Simulation summary

The (111) surface of NiCo2S4 in Fd-3m (ending in half a plane of Co over S) was studied in r2SCAN, where its azimuthally averaged tensile surface stress equals -2.4 N/m.

Within HSE06, Cl on S's site in Mg3SeS2 in Immm (remark: further charges may be stable) is found to have a transition level ε(+/0) measured from the VBM of 3.20 eV and a transition level ε(+/0) measured down from the CBM of 0.02 eV.

Within r²SCAN+rVV10, SnSb2Se3S in R3m is found to have a density ρ of 5.69 g/cc, an E_compound − E_competing phases of 36 meV per atom and an E_coh per atom of 3.21 eV atom⁻¹.

Within r2SCAN, LiSiB6 in Cmce is found to have a net magnetic moment μ of 0.00 μB/atom.

D022 ZrAl3 in I4/mmm was studied in HSE06, where its lowest zone-center optical phonon frequency (negative if imaginary) equals 133.4 cm⁻¹.

Pnma GdAlO3(110) on Immm CsS(010), fit 2 was studied in r²SCAN+rVV10, where its work of separation (WoS) equals 0.979 J/m2, its closest atomic contact across the interface equals 2.79 angstrom and its interfacial dipole shift equals 0.0241 eV.

Within r2SCAN, Cs2CuHgF6 in I4/mmm is found to have a site-resolved magnetic moment (Cu) of 0.74 μ_B.

NiPd2Se6 in C2/m was studied in r²SCAN+rVV10, where its imaginary part of the dielectric constant due to interband transitions at 0.5 eV equals 14, its imaginary part of the dielectric constant due to interband transitions at 0.75 eV equals 12, its imaginary part of the dielectric constant due to interband transitions at 1 eV equals 22, its imaginary part of the dielectric constant due to interband transitions at 1.25 eV equals 29, its imaginary part of the dielectric constant due to interband transitions at 1.5 eV equals 28 and its imaginary part of the dielectric constant due to interband transitions at 2 eV equals 24.

A Se-on-Zn antisite in Zn3Te2Se in Cc (4a (0.03, 0.42, 0.02)) was studied in DD-RSH-CAM (remark: further charges may be stable), where its transition level ε(2+/+) measured from the VBM equals 0.20 eV, its transition level ε(2+/+) measured down from the CBM equals 2.52 eV, its transition level ε(+/0) measured from the VBM equals 0.55 eV, its transition level ε(+/0) measured down from the CBM equals 2.17 eV, its transition level ε(0/2-) measured from the VBM equals 1.56 eV and its transition level ε(0/2-) measured down from the CBM equals 1.17 eV.

(NH4)2SrFe(CN)6 in P2_1/c was studied in r²SCAN+rVV10 and r²SCAN, where its Fröhlich coupling constant α for holes equals 12.1 and its mean energy of the longitudinal polar phonons equals 37 meV.

CePtSi in I4_1md was studied in HSE06, where its mean density of states in a window of roughly ±0.4 eV centred on EF equals 0.913 states/eV per atom.

Al on In's site next to C on O's site in bixbyite In2O3 in Ia-3 was studied in PBE0, where its metastable transition level ε(3+/2+) measured from the VBM equals 1.88 eV.